## Ba4Hf3O9F2 (P4/nmm), (001)-oriented surface, against: CdTe
band alignment (HSE06, as a correction to r2SCAN+rVV10) results
HSE06 conduction band offset relative to CdTe for the most stable surface: 4.74 eV
HSE06 hole injection barrier from CdTe at the lowest-energy surface: -1.44 eV
lowest carrier injection barrier from CdTe calculated with the HSE06 hybrid functional: -1.44 eV